Simulation summary

| Crystal | Symmetry | Case | Method | Work function φ [eV] |
|---|---|---|---|---|
| Hf5InLa3S10Se3 (001) | C2/m, #12 | - | DFT-r2SCAN | 3.60 |
| CdCu2S3SeSn (20-1) | Cm, #8 | Cu2SeS-terminated, with CdSnS2 beneath | DFT-r2SCAN | 5.63 |